DFT (r2SCAN) gives Ca8Ga2Ge [No. 12] a shortest Ca–Ga bond length of 3.03 Å and a shortest Ca–Ge bond length of 3.11 Å.

DFT (r2SCAN) gives BaPr2Sc2O7 [No. 136] an electric field gradient (EFG) V_zz at barium nuclei of -9.78 ×10²¹ V/m², a (V_xx − V_yy)/V_zz at the Ba site of 0.63, a modulus of the barium nuclear quadrupole coupling e²Qq/h of 55.8 MHz, a highest nuclear quadrupole resonance frequency of barium of 29.7 MHz, an electric field gradient (EFG) V_zz at scandium nuclei of 2.39 ×10²¹ V/m² and a (V_xx − V_yy)/V_zz at the Sc site of 0.36.

DFT (r2SCAN) gives ErRu2P2 [No. 139] a Re ε_r at 633 nm wavelength of 4.4 and an ε_2 at 633 nm of 14.

PET-MAD-S 1.6 (machine-learned potential) gives WRuAl [No. 107] an elastic stiffness coefficient c44 of 148.2 GPa, a VRH Poisson's ratio of 0.271, a longitudinal wave velocity of the polycrystalline aggregate of 5.314 km s⁻¹, a transverse acoustic velocity v_T in polycrystalline form of 2.978 km s⁻¹ and a θ_D^el of 407.0 K.